Calculated properties

tetragonal intermetallic Ti3MoAl4 (I4/mmm, tetragonal) by r2SCAN meta-GGA -> cell volume V 250.7 Å³, number of atoms in the cell 16
hexagonal barium dysprosium oxide (Ba3Dy4O9) (P-62c, hexagonal) by r2SCAN meta-GGA -> cell volume 544.6 Å³, number of formula units Z 2
wurtzite CdS (P63mc) by r2SCAN meta-GGA -> unit-cell volume 101.8 Å³, number of formula units Z 2
rhombohedral intermetallic Ta6Nb6PdPt3 (R3, rhombohedral) by MACE-MPA-0 (machine-learned potential) -> cell volume (hexagonal axes) 830.5 Å³, number of formula units Z 3
tetragonal intermetallic ScAuAg (P4/mmm, tetragonal) by SevenNet-0 (machine-learned potential) -> unit cell volume (6 atoms) 112.9 Å³
Zr5C2N3 (R-3m) by r2SCAN meta-GGA -> unit cell volume (hexagonal axes) 374.7 Å³, number of atoms in the cell 30
tetragonal intermetallic WRu5Al4 (P4/mmm, tetragonal) by DFT (PBEsol) -> unit cell volume 134.8 Å³, number of formula units Z 1
C40 CrSi2 (P6222) by r2SCAN meta-GGA -> volume of the conventional unit cell (Z = 3) 104.2 Å³
beta-cristobalite silica (I-42d, tetragonal) by non-SCC DFTB (tight binding) -> conventional cell volume (12 atoms) 169.0 Å³, volume per atom 14.08 Å³
tetragonal intermetallic Mg2AuAg (I-4m2, tetragonal) by r2SCAN meta-GGA -> cell volume V 140.9 Å³, number of atoms in the cell 8
cubic tin germanide (Sn3Ge5) (P-43m, cubic) by DFT (PBEsol) -> unit cell volume 216.8 Å³, number of atoms in the cell 8
monoclinic thallium gallium disulfide (TlGaS2) (C2/c, monoclinic) by HSE06 hybrid DFT -> cell volume V (16 atoms) 438.7 Å³
monoclinic silver palladium oxide (AgPd7O12) (P2/m, monoclinic) by r2SCAN meta-GGA -> unit-cell volume 225.4 Å³, number of formula units Z 1, volume per atom 11.27 Å³
VSeS (R-3m) by rev-vdW-DF2 -> unit cell volume (hexagonal axes, 36 atoms) 660.0 Å³, volume per atom 18.33 Å³
tetragonal intermetallic Lu5YNiCu3 (P4mm, tetragonal) by r2SCAN meta-GGA -> volume of the conventional unit cell 211.3 Å³, number of formula units Z 1, volume per atom 21.13 Å³
tetragonal intermetallic FePd3 (I4/mmm, tetragonal) by DFT (PBEsol) -> cell volume V (Z = 2) 112.0 Å³, volume per atom 13.99 Å³
monoclinic strontium magnesium nickel fluoride (SrMg2NiF8) (P2/m, monoclinic) by MACE-MPA-0 (machine-learned potential) -> volume of the unit cell 160.5 Å³, number of formula units Z 1
Sr2AsH (P4/mmm) by PET-MAD-S 1.6 (machine-learned potential) -> cell volume V (4 atoms) 105.0 Å³
Ba2CaMnSe4 (P2/m) by r2SCAN meta-GGA -> unit-cell volume (8 atoms) 235.0 Å³
trigonal cadmium mercury zinc selenide (CdHg3Zn4Se8) (P3m1, trigonal) by PET-OMAD-S (machine-learned potential) -> cell volume 406.5 Å³, number of formula units Z 1, volume per atom 25.40 Å³
orthorhombic tantalum molybdenum tin sulfide (TaMoSn2S8) (Pmm2, orthorhombic) by PBE+D3(BJ) -> cell volume V (Z = 1) 246.7 Å³
HoB2 (P6/mmm) by BEEF-vdW -> cell volume (3 atoms) 35.73 Å³
orthorhombic yttrium iron boride (YFeB4) (Pbam, orthorhombic) by r2SCAN meta-GGA -> unit cell volume 229.7 Å³, number of atoms in the cell 24
triclinic C6H4F4Br2P2 (P-1, triclinic) by PET-OMAD-S+D3(BJ) (machine-learned potential) -> unit cell volume (18 atoms) 273.8 Å³, volume per atom 15.21 Å³
Ba2Ag4HfZrO8 (P-1) by DFT (PBE) -> unit-cell volume 299.3 Å³, number of formula units Z 1, volume per atom 18.70 Å³
tetragonal titanium tantalum niobium germanide (TiTa2NbGe4) (I-4m2, tetragonal) by PET-OMAD-S (machine-learned potential) -> volume of the unit cell (Z = 2) 277.9 Å³
PbZn4S5 (I4/mmm) by MACE-MPA-0 (machine-learned potential) -> unit-cell volume (20 atoms) 382.5 Å³
triclinic Ag2CdGeSe2Te2 (P1, triclinic) by r2SCAN meta-GGA -> conventional cell volume 233.3 Å³, number of atoms in the cell 8
orthorhombic lithium beryllium sulfide (Li2BeS2) (Ibam, orthorhombic) by r2SCAN meta-GGA -> cell volume V 295.0 Å³, number of atoms in the cell 20
cubic trizinc diantimonide (Zn3Sb2) (Pn-3m, cubic) by r2SCAN meta-GGA -> conventional cell volume 247.7 Å³, number of atoms in the cell 10
K2LiAlH6 (Fm-3m) by r2SCAN+rVV10 -> conventional cell volume 463.2 Å³, number of formula units Z 4
rhombohedral lutetium uranium oxide (Lu6UO12) (R-3, rhombohedral) by r2SCAN+rVV10 -> unit-cell volume (hexagonal axes) 752.4 Å³, number of formula units Z 3